Calculated properties

Within perturbation theory (r2SCAN), Na2AgBi (Cmcm) (temperature: 600, bands: hse06, carriers: electrons, doping: 19) is found to have an ion-clamped dielectric constant passed to AMSET of 12.9.
Within perturbation theory (r2SCAN), Ag2MgGeO4 (Pc) (temperature: 600, bands: hse06, carriers: electrons, doping: 19) is found to have an ion-clamped dielectric constant passed to AMSET of 4.1.
Within perturbation theory (r2SCAN), PoSe2 (P-3m1) (temperature: 600, bands: hse06, carriers: electrons, doping: 19) is found to have an ion-clamped dielectric constant passed to AMSET of 18.0.
pyrite-type CdSe2 was studied in perturbation theory (r2SCAN), where its ion-clamped dielectric constant passed to AMSET equals 8.9.